| compound | symmetry | method | calculated least direct gap [eV] |
|---|---|---|---|
| Ag2VF6 | P-1 | r²SCAN+U | 1.30 |
| TlBCl4 | I41/a | HSE06 | 5.35 |